Calculated properties

At the rSCAN level, the tin lead silicide Sn5Pb4Si in R3m shows a density of states N(E) averaged over approximately EF ± 0.2 eV of 0.180 states/eV per atom.

According to Stillinger-Weber (force field), Hg2ZnSeTe2 in Cm has a bulk elastic modulus of 50 GPa.

According to r2SCAN meta-GGA, 99Ru Mössbauer spectroscopy of calcium ruthenium boride CaRuB4 in Pbam has a δ(Ru) relative to metallic Ru of -0.17 mm/s, a signed quadrupole coupling constant (QCC) of Ru of -0.15 mm/s, a Vzz(Ru) of -1.99 ×10²¹ V/m² and an asymmetry parameter of the electric field gradient at Ru of 0.92.

According to PBE0, LiNaAlGaS4 in I-4 has a V/N of 21.6 A^3/atom.

At the r2SCAN meta-GGA level, intermetallic Hf2Ni3AgAl2 in P3m1 shows a NN Ni–Al separation of 2.42 Å, a NN Hf–Ni separation of 2.56 Å and a NN Ag–Al separation of 2.61 Å.

At the r2SCAN meta-GGA level, H on O's site in amorphous Al3O3N (mean over sites) (remark: the same calculation in HSE06 failed its lab check in oxides; a learned potential made the glass) shows a (+/0) CTL above the VBM of 3.26 eV, a (0/-) CTL above the VBM of 2.68 eV and a (+/-) CTL above the VBM of 2.97 eV.

At the r2SCAN meta-GGA level, the silver magnesium fluoride Ag2Mg2F7 in Fd-3m shows a ΔEf of -2.65 eV/atom.

At the r2SCAN meta-GGA level, melilite-type Y2Be2GeO7 (evaluated at temperature T = 600 K) shows an ω at 50% κph accumulation of 67 cm^-1 and an ω at 90% κph accumulation of 292 cm^-1.

According to r2SCAN meta-GGA, Sc2Fe2CP2 in C2/m has a G of 78.9 GPa, a Young's modulus E of 193 GPa, a transverse contraction ratio of 0.22, a theoretical density of 4.99 g cm⁻³, a bulk modulus of elasticity of 103 GPa and a universal anisotropy index (5G_V/GR + KV/KR − 6) of 1.7.

At the r2SCAN meta-GGA level, the (100) surface of Cr5Se8 in C2/m (ending in Se over Cr) shows a mean surface excess energy per unit area of 0.56 J/m^2 and an average of the principal surface stresses (mean of both faces, tension positive) of 0.3 N/m.

According to HSE06+SOC, electrons in YSbSe3 in P21/m has a thermopower at 900 K for a doping level of 1e+18 cm⁻³ of -594 μV/K, a thermopower at 900 K for a doping level of 1e+19 cm⁻³ of -397 μV/K, a thermopower at 900 K for a doping level of 1e+20 cm⁻³ of -203 μV/K and a thermopower at 900 K for a doping level of 1e+21 cm⁻³ of -62 μV/K.

According to r2SCAN meta-GGA, intermetallic La2Rh3Au4 in Fmmm has an avg. Bader charge (La) of 1.63 e, an avg. Bader charge (Rh) of -0.33 e and an avg. Bader charge (Au) of -0.57 e.

At the r²SCAN+rVV10 level, La3CI5 in P-1 shows a pressure derivative of the band gap of -86.3 meV/GPa, a computed ∂Eg/∂(ln V) of 1.72 eV, a computed volume deformation potential of the minimum direct band gap of 1.30 eV and a bulk modulus of elasticity of 19.9 GPa.

At the r2SCAN meta-GGA level, intermetallic CaAgAu in Pnma shows an ε2^inter(0.5 eV) of 46, an ε2^inter(0.75 eV) of 42, an ε2^inter(1 eV) of 29, an ε2^inter(1.25 eV) of 22, an ε2^inter(1.5 eV) of 18 and an ε2^inter(2 eV) of 17.

According to r2SCAN meta-GGA, YZrRh2 in P4/mmm has a bulk elastic modulus of 137 GPa.

According to r2SCAN meta-GGA, the (11-24) surface plane of strontium gold arsenide SrAuAs in P63/mmc has a specific surface energy of 0.70 J/m^2.

According to HSE06 hybrid DFT, C16H30N2NiO10 in P-1 has a computed minimum direct band gap of 4.69 eV.

At the r2SCAN meta-GGA level, intermetallic Zr6ZnIn in P4/mmm shows an electronic density of states at the Fermi level N(EF) of 0.92 per eV per atom.

At the r²SCAN+SOC level, p-type transport in scandium oxysulphide (Sc2O2S) in P-3m1 shows a thermopower at 900 K for a doping level of 1e+18 cm⁻³ of 722 μV/K, a thermopower at 900 K for a doping level of 1e+19 cm⁻³ of 524 μV/K, a thermopower at 900 K for a doping level of 1e+20 cm⁻³ of 326 μV/K and a thermopower at 900 K for a doping level of 1e+21 cm⁻³ of 134 μV/K.

At the r²SCAN+SOC level, electrons in Ca2NbO3N in Cmc21 shows a thermopower at 600 K for a doping level of 1e+18 cm⁻³ of -670 μV/K, a thermopower at 600 K for a doping level of 1e+19 cm⁻³ of -472 μV/K, a thermopower at 600 K for a doping level of 1e+20 cm⁻³ of -283 μV/K and a thermopower at 600 K for a doping level of 1e+21 cm⁻³ of -126 μV/K.

According to r2SCAN meta-GGA, amorphous Hf43Y36Al21 oxynitride with 43% N (remark: a learned potential made the glass) has a dielectric constant κ (static) of 20.759.

According to HSE06 hybrid DFT, silicon(IV) selenide (SiSe2) in P21/c has a computed VBM–CBM gap of 3.11 eV. Experiment gives SiSe2 (phase not stated) a band gap of 2.4 eV.

At the HSE06+SOC level, the AlAs0.125P0.375Sb0.5–Zn0.875Cd0.125S0.5Te0.5 heterointerface (substrate: InP(110)) (remark: this method failed a lab check: barrier for electrons) shows a conduction band offset (second layer relative to the first layer) of -0.180 eV.

According to r²SCAN+rVV10, Ba2SiAsP in Pmmn has a L* of 62, a redness (a*) of 7, a b* of -4 and a CIELAB chroma of 8.

According to GGA-PBEsol, In replacing Zn in magnesium zinc sulfide MgZn2S3 in Cm (1 of 10 replaced) (remark: doubtful: it relaxed to a cell whose proportions differ from the given one's by over 8%) has a computed largest spacing between adjacent energy levels near the Fermi level of 1.843 eV and a computed E_LUMO − E_HOMO of 0.000 eV.

According to r2SCAN meta-GGA, intermetallic MgNbFe4 in F-43m has a L* of 80, a redness (a*) of 0.00, a b* of 4 and a CIELAB chroma of 4.

According to r2SCAN meta-GGA, intermetallic ZnSn in P63/mmc has an average Bader volume of Zn of 16.6 Å^3 and an average Bader volume of Sn of 27.0 Å^3.

At the r2SCAN meta-GGA level, the cesium gold manganese telluride CsAuMnTe2 in Cmme (uud state) shows a net magnetization of 0.33 μB per atom.

According to vdW-DF-cx, the rubidium vanadium bromide RbVBr6 in F-43m (uniaxially strained by +3% along [001]) (remark: doubtful: the gap is so narrow that the bands may be crossed or inverted) has a computed minimum direct energy gap of 0.074 eV.

At the r2SCAN meta-GGA level, CaPuTiO6 in P-31c shows a site-projected magnetic moment of Pu of 2.04 μB and a site-projected magnetic moment of O of -0.07 μB.

According to r²SCAN+rVV10, C8H14Cl4O5Sn2 in P-1 has a number of electrons in occupied 2p states per C atom of 2.9, a centroid of the occupied C 2p PDOS (E_VBM = 0) of -4.01 eV, a number of electrons in occupied 2p states per O atom of 4.8, a centroid of the occupied O 2p PDOS (E_VBM = 0) of -2.90 eV, a number of electrons in occupied 3p states per Cl atom of 5.1 and a centroid of the occupied Cl 3p PDOS (E_VBM = 0) of -2.33 eV.

At the GGA-PBEsol level, Ta3Nb3As3SbP2 in C2 shows a V/N of 17.2 A^3/atom.